Simulation summary

Within DFT (r2SCAN), PuSr3O6 [R-3, no. 148] is found to have a hole mass (in the ab plane) of 16 m_e and a hole mass (along c) of 17 m_e.

Within r2SCAN with HSE06 band edges, Na substituting for Sr (NaSr) in LiSr2CN2Br3 [Fd-3m, no. 227] (in the growth that favours it most) (remark: further charges may be stable) is found to have a formation energy with Fermi level in mid gap of 1.47 eV.